Calculated properties

r2SCAN+U predicts that monoclinic NbCrO4 (C2/m, no. 12) has a density of 4.59 g/cm³ and an energy above competing phases of 42 meV/atom.
DFT (r2SCAN) gives monoclinic Re2Ag6O8TeS (P21, no. 4) a density of 6.28 g/cm³, an energy above competing phases of 83 meV/atom and a cohesive energy of 4.24 eV/atom.
DFT (r2SCAN) predicts that cubic IrCoLiSi (F-43m, no. 216) ((1+1) SL) has a density of 10.75 g/cm³, a mean distance to the nearest neighbour of 2.430 Å, a lattice constant a of 5.612 Å, a mean distance from Co to its 8 nearest neighbours of 2.430 Å and a mean distance from Ir to its 8 nearest neighbours of 2.430 Å.
DFT (r2SCAN) predicts that Y3PdZn2 (P-3m1) has a density of 6.296 g/cm³, a mean distance to the nearest neighbour of 3.031 Å, a lattice constant a of 4.995 Å, a lattice constant c of 6.152 Å and a mean distance from the Pd site to its 8 nearest neighbours of 3.053 Å.
DFT (r2SCAN) gives monoclinic HgCu2SiTe2Se2 (C2, no. 5) a density of 6.34 g/cm³, an energy above competing phases of 35 meV/atom and a cohesive energy of 3.05 eV/atom.
r2SCAN+rVV10 gives In0.41Si0.24Ga0.22Sn0.13O1.685 glass (remark: a learned potential made the glass) a density of 5.34 g/cm³.
DFT (r2SCAN) gives orthorhombic Sc3Se (Cmcm, no. 63) a density of 4.17 g/cm³, an energy above competing phases of 25 meV/atom, a cohesive energy of 4.55 eV/atom and a states at Fermi level of 0.60 per eV per atom.
DFT (r2SCAN) predicts that orthorhombic BeZnSrN2 (Fmmm, no. 69) has a density of 4.58 g/cm³, an energy above competing phases of 90 meV/atom and a cohesive energy of 4.07 eV/atom.
DFT (r2SCAN) gives monoclinic Hf4N5 (C2/m, no. 12) a density of 11.35 g/cm³, a mean distance to the nearest neighbour of 2.134 Å, a lattice constant b of 3.182 Å, a lattice constant c of 8.004 Å, a β of the conventional cell of 122.2 ° and a mean distance from the Hf site to its 6 nearest neighbours of 2.226 Å.
DFT (r2SCAN) predicts that orthorhombic Au3RhNb10Ta2 (Pmmm, no. 47) has a density of 11.73 g/cm³, an energy above competing phases of 17 meV/atom, a cohesive energy of 6.17 eV/atom and a states at Fermi level of 1.33 per eV per atom.
hybrid DFT (HSE06) gives cubic Ga2ZnS4 (Fd-3m, no. 227) a density of 4.232 g/cm³, a mean distance to the nearest neighbour of 2.382 Å, a lattice constant a of 10.15 Å and a mean distance from the S site to its 4 nearest neighbours of 2.426 Å. As measured, Ga2ZnS4 (defect chalcopyrite, I-4) has a density of 3.8 g/cm³ (structure assignment uncertain).
DFT (r2SCAN) predicts that hexagonal GaCoDy3S7 (P63, no. 173) has a density of 5.72 g/cm³.
DFT (r2SCAN) predicts that Y3CuAg2Ga3 (P-62m) has a density of 6.908 g/cm³, a mean distance to the nearest neighbour of 2.749 Å, a lattice constant a of 7.221 Å, a lattice constant c of 4.019 Å and a mean distance from the Ga site to its 6 nearest neighbours of 2.777 Å.
DFT (r2SCAN) predicts that rhombohedral YRb3Cl6 (R-3, no. 148) has a density of 2.612 g/cm³, a mean distance to the nearest neighbour of 2.832 Å, a lattice constant a of 8.120 Å, a lattice constant c of 18.64 Å and a mean distance from the Cl site to its first shell of neighbours of 2.644 Å.
hybrid DFT (HSE06) gives Ba2SeH2 (P-3m1) a density of 4.338 g/cm³, a mean distance to the nearest neighbour of 2.819 Å, a lattice constant a of 4.582 Å, a lattice constant c of 7.489 Å and a mean distance from the Ba site to its 4 nearest neighbours of 2.777 Å.
DFT (r2SCAN) predicts that tetragonal Au2PuSi2 (I4/mmm, no. 139) has a density of 12.3 g/cm³.